DFT results

r2SCAN+rVV10 gives herzenbergite (SnS) a conventional cell volume of 196.5 Å³ and a number of formula units Z of 4.